Simulation summary

| crystal | theory | remark | result |
|---|---|---|---|
| SrTiO3/AgTaO3 heterojunction, pseudomorphic on LaGaO3(001) | a dielectric-dependent hybrid+SOC | this method failed a lab check: barrier for electrons | CBO (AgTaO3 − SrTiO3) 0.109 eV |
| SrHfO3/BiScO3 heterojunction, pseudomorphic on KNbO3(001) | a dielectric-dependent hybrid+SOC | this method failed a lab check: barrier for electrons | CBO (BiScO3 − SrHfO3) -1.465 eV |